Formula & Symmetry & Theory & Energy relative to the I-42d order [meV/atom] \\
\hline
orthorhombic BeSiSb$_2$ & Pmm2, No. 25 & SevenNet-l3i5 (machine-learned potential) & 2.731 \\